First-principles data

## NiCuZn$_2$ (space group P4/mmm), (102)-oriented surface
the study of adsorption in HSE06 (starting from r2SCAN's structures) results
adsorption energy of O by HSE06: 0.63 eV
adsorption energy of N by HSE06: 1.03 eV
adsorption energy of N less that of O by HSE06: 0.397 eV